pyrite-type CuSe2 by r²SCAN -> ħω_ph at 50% of cumulative ρ(77 K) 10 meV
monoclinic SrLa2NiTe5 [Cm] by r²SCAN -> ΔH_f -1.44 eV per atom
orthorhombic YSc2Te (021) [Cmcm] by r²SCAN+rVV10 -> work function Φ 3.34 eV
Ni(001) on a sinoite-structured Si2N2O(010) substrate by r²SCAN+rVV10 (remark: this method failed its lab check) -> work of interfacial separation per unit area 2.62 J m⁻², W_adh (upper limit 2 × metal surface energy) 2.62 J m⁻², Young–Dupré contact angle 96 deg
orthorhombic In3As2Sb (110) [Cmc21], 8.6 Å thick film by HSE06 -> surface electron affinity 3.71 eV
tetragonal Zr2TiRu3 [P4/mmm] by r²SCAN -> L* value 79, CIE 1976 a* coordinate 1, CIELAB yellow-blue coordinate b* 0.00, C*_ab 1
orthorhombic YWB4 [Pbam], H_i by DD-RSH-CAM -> E(1+/0) - E_VBM 0.33 eV, E_CBM - E(1+/0) 0.00 eV
orthorhombic SiSeS [Pna21] by r²SCAN -> calculated density 3.17 g/cm^3, formation energy ΔE_cp relative to the most competing phases 56 meV/atom, cohesion energy 3.97 eV per atom; vs measured: SiSeS (phase not stated): density = 2.67 g/cm³ (orthorhombic, shock-synthesised, X-ray density)